Simulation summary

r2SCAN with HSE06 band edges run on hexagonal SrAgP (P6_3/mmc, hexagonal), Fe at the Ag position, under the most favorable growth conditions for the defect finished: midgap formation energy = 0.76 eV
r2SCAN+rVV10 with HSE06 band edges run on rhombohedral MgCdSe2 (R3m, rhombohedral), Se on the Cd site, under the most favorable growth conditions for the defect (remark: further charges may be stable) finished: midgap formation energy = 1.70 eV
r2SCAN+rVV10 with HSE06 band edges run on monoclinic C15H12Br2N2O3 (Cc, monoclinic), Cl at the O position, Wyckoff 4a, (x, y, z) = (0.22, 0.09, 0.71), μi fixed by the compound's decomposition products finished: midgap formation energy = 1.64 eV
r2SCAN with HSE06 band edges run on Bi2W2O9 (Pbcn), O vacancy, site 8d at 0.25 0.01 0.41, in the growth that favours it most (remark: further charges may be stable) finished: midgap formation energy = -0.52 eV
r2SCAN with HSE06 band edges run on benitoite-type BaSnSi3O9, N at the O position, Wyckoff 6k, (x, y, z) = (0.42, 0.28, 0.25), lowest defect E_f over the allowed chemical potential range (remark: further charges may be stable) finished: midgap formation energy = 2.84 eV
r2SCAN with HSE06 band edges run on LaTmO3 (Pnma), Tm on La's site, in the growth that favours it most (remark: further charges may be stable) finished: midgap formation energy = 0.92 eV
r2SCAN with HSE06 band edges run on rhombohedral ZnInGaO4 (R3m, rhombohedral), Bi at the In position, under the most favorable growth conditions for the defect (remark: further charges may be stable) finished: midgap formation energy = 0.53 eV
r2SCAN with HSE06 band edges run on orthorhombic Sr(OH)2 (Pnma, orthorhombic), Y at the Sr position, under the most favorable growth conditions for the defect finished: midgap formation energy = 0.17 eV
r2SCAN+rVV10 with HSE06 band edges run on tetragonal MgInAlTe4 (I-4, tetragonal), Mg monovacancy, under the most favorable growth conditions for the defect (remark: further charges may be stable) finished: midgap formation energy = 0.94 eV
r2SCAN with HSE06 band edges run on CaSeO4 (I41/a), C on O's site, in equilibrium with the phases into which the crystal would decompose finished: midgap formation energy = 5.24 eV
r2SCAN+rVV10 with HSE06 band edges run on hexagonal Cs2Ni3S4 (P6_3/mmc, hexagonal), P at the S position, 4e site, x = 0, y = 0, z = 0.15, in the growth limit that most favours the defect finished: midgap formation energy = 1.35 eV
r2SCAN+rVV10 with HSE06 band edges run on tetragonal AgCuZnSnTe4 (I-4, tetragonal), Sn monovacancy, under the most favorable growth conditions for the defect finished: midgap formation energy = 2.32 eV